Computed values

silicon(IV) selenide in C2/c, No. 15 by PET-OMat-S+D3(BJ) (machine-learned potential) -> unit cell volume 324.9 Å³, number of formula units Z 4
Al2SnSe4 in I4/m by r2SCAN+rVV10 -> volume of the unit cell 368.2 Å³, number of formula units Z 2
Pb₇S₅SeTe in R3m, No. 160 by PBE0 -> unit cell volume (hexagonal axes) 1178 Å³, number of atoms in the cell 42
fcc elemental ruthenium by PBE -> volume of the conventional unit cell (4 atoms) 55.78 Å³
W₄AlB in I422, No. 97 by PET-OMat-S (machine-learned potential) -> cell volume 167.3 Å³, number of formula units Z 2
Ta₂Nb₅Al in I4/mmm, No. 139 by r2SCAN -> volume of the conventional unit cell (16 atoms) 285.4 Å³
Ba3(AsO4)2 in R-3m by r2SCAN -> unit cell volume (hexagonal axes, Z = 3) 616.6 Å³
Sr₂SnS₃F₂ in Pnma, No. 62 by AM05 -> cell volume (Z = 4) 666.2 Å³, volume per atom 20.82 Å³
AgZn₄ in I4/mmm, No. 139 by PBEsol -> cell volume V (10 atoms) 145.3 Å³
Ca3SnGe5P6 in Cm by rev-vdW-DF2 -> unit cell volume 645.6 Å³, number of formula units Z 2
normal spinel Mg2SnO4 in Fd-3m by rigid-ion Morse (force field) -> volume of the unit cell (56 atoms) 649.5 Å³, volume per atom 11.60 Å³
V₂Pt₃ in I4/mmm, No. 139 by BEEF-vdW -> volume of the conventional unit cell 146.9 Å³, number of atoms in the cell 10, volume per atom 14.69 Å³
ZrTiV₄Ge₄ in P4/m, No. 83 by r2SCAN -> cell volume V 151.5 Å³, number of formula units Z 1
Ba(OH)F in Pmn21 by r2SCAN -> conventional cell volume (8 atoms) 139.8 Å³
MgHgPbSiP₄ in I4̄, No. 82 by r2SCAN -> volume of the conventional unit cell (16 atoms) 379.5 Å³, volume per atom 23.72 Å³
TaRhTe₂ in P2/c, No. 13 by r2SCAN -> volume of the conventional unit cell 408.8 Å³, number of atoms in the cell 16, volume per atom 25.55 Å³
magnesium hydroxide fluoride in R3̄m, No. 166 by r2SCAN+rVV10 -> unit cell volume (hexagonal axes) 214.6 Å³, number of atoms in the cell 24
CeHfO₄ in P4/mmm, No. 123 by PBE -> cell volume V (6 atoms) 73.14 Å³
YbOCl in R-3m by r2SCAN -> conventional cell volume (hexagonal axes) 342.2 Å³, number of formula units Z 6
MoReB2 in I41md by MACE-MPA-0 (machine-learned potential) -> conventional cell volume (Z = 4) 163.2 Å³
GeSiO4 in P21 by MACE-MPA-0 (machine-learned potential) -> volume of the unit cell 198.0 Å³, number of formula units Z 2
Pb₂BiTaO₆ in P4/mmm, No. 123 by PBEsol -> volume of the unit cell (Z = 1) 152.1 Å³
Pd₈SiAs₂ in C2/m, No. 12 by r2SCAN -> unit-cell volume 330.9 Å³, number of atoms in the cell 22
anhydrous sodium alum in C2/m, No. 12 by r2SCAN -> cell volume V (Z = 2) 278.6 Å³
LiLu₄AlTe₈ in F4̄3m, No. 216 by MACE-MPA-0 (machine-learned potential) -> cell volume (Z = 4) 1856 Å³
Ba₂TaS₄ in I4/mmm, No. 139 by r2SCAN+rVV10 -> cell volume (14 atoms) 359.8 Å³
CsMnSb in P4/nmm, No. 129 by r2SCAN -> cell volume V (Z = 2) 207.1 Å³
HgCd4Te5 in I-4 by r2SCAN -> unit-cell volume (20 atoms) 706.0 Å³, volume per atom 35.30 Å³
Zr₃VIn₂C₂ in P3m1, No. 156 by r2SCAN -> conventional cell volume 137.1 Å³, number of formula units Z 1
Sc6As2PSe3 in C2/m by r2SCAN -> unit-cell volume 481.6 Å³, number of atoms in the cell 24
KCoP2O7 in P21/c by r2SCAN+U -> unit cell volume 572.9 Å³, number of formula units Z 4
CsTlTcF₆ in P4₂nm, No. 102 by r2SCAN -> volume of the unit cell (18 atoms) 398.9 Å³